Calculated properties

Calculations on tetragonal Na4RhH5 (I4/m, no. 87) with r2SCAN+rVV10 yield a net moment of 0.00 μB/formula unit.
Calculations on cubic Co3Cu (Pm-3m, no. 221) with DFT (PBE) yield a net moment of 5.17 μB/formula unit.
With r2SCAN+U, we obtain for rhombohedral LiV2F6 (R3, no. 146) a net moment of 5.00 μB/formula unit.
Calculations on tetragonal Mg2Co3Pt3C2 (P-4m2, no. 115) with DFT (PBEsol) (remark: another spin order may be lower) yield a net moment of 3.02 μB/formula unit.
With DFT (r2SCAN), we obtain for rhombohedral Nb8CuNi3Ag12 (R-3m, no. 166) (remark: another spin order may be lower) a net moment of 14.74 μB/formula unit.
Calculations on monoclinic Na2HfS3 (C2/m, no. 12) with r2SCAN+rVV10 yield a net moment of 0.00 μB/formula unit.
Calculations on tetragonal CdBr2F8 (P4/mcc, no. 124) with r2SCAN+rVV10 yield a net moment of 0.00 μB/formula unit.
With DFT (r2SCAN), we obtain for tetragonal FeAg8 (I4/mmm, no. 139) (remark: another spin order may be lower) a net moment of 3.11 μB/formula unit.
Calculations on NaTaF4 (P21/c) with r2SCAN+rVV10 yield a net moment of 0.00 μB/formula unit.
Calculations on monoclinic Nb6O12I7 (C2/m, no. 12) with DFT (r2SCAN) yield a net moment of 0.00 μB/formula unit.
With BLYP, we obtain for orthorhombic CoPdB (Ima2, no. 46) (remark: another spin order may be lower) a net moment of 0.83 μB/formula unit.
Calculations on cubic Ta2TcRu (Fm-3m, no. 225) with DFT (r2SCAN) yield a net moment of 0.00 μB/formula unit.
Calculations on tetragonal Th2Al (I4/mcm, no. 140) with r2SCAN+rVV10 yield a net moment of 0.00 μB/formula unit.
With DFT (r2SCAN), we obtain for monoclinic La2ScZrN4 (P2/m, no. 10) a net moment of 0.00 μB/formula unit.
Calculations on monoclinic Ca3Al2P4 (C2/c, no. 15) with r2SCAN+rVV10 yield a net moment of 0.00 μB/formula unit.
With DFT (r2SCAN), we obtain for sulvanite-type Cu3TaSe4 a net moment of 0.00 μB/formula unit.